With DFT-r2SCAN, we obtain for Li2Pd2Cd2InSn (P-4m2) a (ρλ)_max (worst transport axis) of 13.7 ×10⁻¹⁶ Ω m².
Calculations on LaY5In3 (P63/mcm) with DFT-r2SCAN yield a (ρλ)_max (worst transport axis) of 46.1 ×10⁻¹⁶ Ω m² and a spin polarization of the current of 6 %.